Calculated properties

| formula | space group | case | functional | remark | transition level above valence band (+2/+1) [eV] |
|---|---|---|---|---|---|
| wurtzite ZnO | P63mc | Cu on Zn's site next to interstitial Zn | PBE0 | Cu_Zn–Zn_i(+2) has rearranged away from the named sites | 0.96 |